| Crystal | Space group | Theory | Result |
|---|---|---|---|
| C4H6AgN3O5 | #62 | r2SCAN+rVV10 | electron effective mass me* along the c direction 2.7 m_0; electron effective mass me* along the a direction 3.5 m_0; electron mass parallel to the b-axis 48 m_0 |
| Sr6Br7Cl5 | #38 | r2SCAN+rVV10 | electron effective mass me* along the a direction 0.39 m_0; electron mass parallel to the b-axis 0.41 m_0; electron effective mass me* along the c direction 0.46 m_0 |